Cu5 Sn2 (#166)
functional: r²SCAN
unit-cell volume (hexagonal axes, Z = 3): 324.4 Å³